When Mg₃ZnO₄ (#221) is calculated with PET-OMAD-S (machine-learned potential), the unit-cell volume is 75.75 Å³, the number of formula units Z is 1 and the volume per atom is 9.469 Å³.
We ran r2SCAN meta-GGA on La3Pt2Ge4 (C2/m) and found that its unit-cell volume is 419.5 Å³ and its number of atoms in the cell is 18.
We ran r2SCAN meta-GGA on Li₆CuZn (#187) (remark: doubtful: the cell may not be fully relaxed) and found that its unit-cell volume (Z = 1) is 125.5 Å³.
We ran r2SCAN meta-GGA on MnCoAl₂ (#123) and found that its unit-cell volume (Z = 1) is 49.56 Å³.
When ScRu2Ga (Fm-3m) is calculated with BEEF-vdW, the unit-cell volume is 244.3 Å³ and the number of formula units Z is 4.
When cubic ZrH₂ is calculated with r2SCAN meta-GGA, the unit-cell volume (12 atoms) is 110.5 Å³.
We ran r²SCAN+U on LaYCr₂O₈ (#119) and found that its unit-cell volume (24 atoms) is 337.7 Å³ and its volume per atom is 14.07 Å³.
We ran DFT-LDA on HfMoSi (#156) and found that its unit-cell volume (3 atoms) is 50.83 Å³.
When OsTaTe₄ (#12) is calculated with r²SCAN+rVV10, the unit-cell volume (24 atoms) is 637.2 Å³.
We ran r²SCAN+rVV10 on TlAgHgTe₂ (#62) and found that its unit-cell volume is 593.4 Å³ and its number of formula units Z is 4.
When hexagonal close-packed Y is calculated with r2SCAN meta-GGA, the unit-cell volume (2 atoms) is 66.99 Å³.
We ran MACE-MPA-0 (machine-learned potential) on BaMnRhP₂ (#119) and found that its unit-cell volume (Z = 2) is 199.2 Å³.
We ran r2SCAN meta-GGA on Li2ZrCl6 (P-31m) and found that its unit-cell volume is 196.6 Å³ and its number of formula units Z is 1.
When La₂GaAlO₆ (#127) is calculated with MACE-MPA-0 (machine-learned potential), the unit-cell volume is 232.4 Å³ and the number of formula units Z is 2.
We ran rev-vdW-DF2 on W₂Mo₂SeTe₇ (#156) and found that its unit-cell volume (12 atoms) is 297.1 Å³.
When BeCd₂Hg₂Se₅ (#119) is calculated with DFT-LDA, the unit-cell volume (Z = 2) is 504.7 Å³ and the volume per atom is 25.23 Å³.
When PtCoSi (#129) is calculated with DFT (PBEsol), the unit-cell volume (6 atoms) is 74.71 Å³ and the volume per atom is 12.45 Å³.
When Ge₁₁Sn (#156) is calculated with MACE-MPA-0 (machine-learned potential), the unit-cell volume (Z = 1) is 291.5 Å³ and the volume per atom is 24.29 Å³.
When CsKSe (#129) is calculated with DFT (PBEsol), the unit-cell volume is 231.0 Å³ and the number of formula units Z is 2.
We ran r2SCAN meta-GGA on MgSeO₄ (#31) and found that its unit-cell volume (Z = 2) is 141.0 Å³.
When Ti₃V₂Si₃ (#193) is calculated with PET-MAD-S 1.6 (machine-learned potential), the unit-cell volume (Z = 2) is 229.2 Å³ and the volume per atom is 14.33 Å³.
We ran r2SCAN meta-GGA on SrGd₂O₄ (#62) and found that its unit-cell volume is 423.6 Å³, its number of formula units Z is 4 and its volume per atom is 15.13 Å³.
We ran rev-vdW-DF2 on Ga₂TeSe₂ (#109) and found that its unit-cell volume is 576.6 Å³ and its number of atoms in the cell is 20.
When NaInO2 (R-3m) is calculated with SevenNet-0 (machine-learned potential), the unit-cell volume (hexagonal axes, Z = 3) is 155.2 Å³.